With r2SCAN meta-GGA, we obtain for HfZrAuAg (space group P4mm) a formation energy of -0.37 eV/atom.

Calculations on the random-alloy phase of In<sub>0.5</sub>Ga<sub>0.5</sub>Se (space group P6<sub>3</sub>/mmc) with r²SCAN+rVV10 yield a formation energy of -0.65 eV/atom.

Calculations on Pa<sub>2</sub>PbC (space group P6<sub>3</sub>/mmc) with r2SCAN meta-GGA yield a formation energy of -0.39 eV/atom.

With MACE-MPA-0 (machine-learned potential), we obtain for Tl<sub>2</sub>Mn<sub>3</sub>Se<sub>4</sub> (space group Fmmm) (remark: not the ground state; doubtful: it relaxed to a cell whose proportions differ from the given one's by over 8%) a formation energy of -0.34 eV/atom.

With r²SCAN+rVV10, we obtain for BaTe<sub>2</sub> (space group C2/m) a formation energy of -1.35 eV/atom.

With r2SCAN meta-GGA, we obtain for Hf<sub>2</sub>AgZn<sub>3</sub> (space group Fmmm) a formation energy of -0.16 eV/atom.

Calculations on tetragonal strontium lead nitride (Sr2PbN2) (space group No. 135) with r2SCAN meta-GGA yield a formation energy of -0.55 eV/atom.

With optB86b-vdW, we obtain for WTiSiGe<sub>3</sub> (space group Amm2) a formation energy of -0.20 eV/atom.